{"formula": "orthorhombic Ca-Ir-In-Ga compound CaIrIn2Ga2", "sg": "Pmma", "xc": "DFT-r2SCAN", "E_above_hull [meV atom⁻¹]": 3, "cohesive energy [eV/atom]": 3.83, "DOS at EF [per eV per atom]": 0.20, "unrenormalized Sommerfeld coefficient γ0 [mJ/(mol K²)]": 2.82, "mass per unit volume [g/cm^3]": 8.07, "spin-orbit-corrected formation energy per atom [eV/atom]": -0.543}
{"formula": "CaBe2Ge2-type PrNi2As2", "xc": "DFT-r2SCAN", "E_above_hull [meV atom⁻¹]": 0.0, "DOS at EF [per eV per atom]": 0.35, "unrenormalized Sommerfeld coefficient γ0 [mJ/(mol K²)]": 4.10, "mass per unit volume [g/cm^3]": 8.11}
{"formula": "tetragonal Ca2Rh4SnGe3 (calcium rhodium tin germanide)", "sg": "P-4m2", "xc": "DFT-r2SCAN", "E_above_hull [meV atom⁻¹]": 61, "cohesive energy [eV/atom]": 4.84, "DOS at EF [per eV per atom]": 0.46, "unrenormalized Sommerfeld coefficient γ0 [mJ/(mol K²)]": 10.8, "mass per unit volume [g/cm^3]": 7.40, "spin-orbit-corrected formation energy per atom [eV/atom]": -0.750}
{"formula": "tetragonal MnGeOS", "sg": "P4/nmm", "xc": "DFT-r2SCAN", "E_above_hull [meV atom⁻¹]": 304, "cohesive energy [eV/atom]": 4.16, "DOS at EF [per eV per atom]": 0.40, "unrenormalized Sommerfeld coefficient γ0 [mJ/(mol K²)]": 3.72, "mass per unit volume [g/cm^3]": 4.45}